Computed values

r2SCAN with HSE06 band edges predicts that interstitial H in ZnP2S6 [C2/c] (in the growth that favours it most) has a formation energy ΔE$_f$ with the Fermi level at the center of the bandgap of 0.91 eV.
r2SCAN with HSE06 band edges predicts that Er incorporated on the Cu sublattice in tetragonal Cu2S (in the growth that favours it most) (remark: further charges may be stable) has a formation energy ΔE$_f$ with the Fermi level at the center of the bandgap of 2.77 eV.
r2SCAN with HSE06 band edges gives a Se$_\text{Zn}$ center in MgZn$_2$Se$_3$ (magnesium zinc selenide) [Cc, No. 9] (site 4a at 0.0 0.42 0.0, in the growth that favours it most) a formation energy ΔE$_f$ with the Fermi level at the center of the bandgap of 1.79 eV.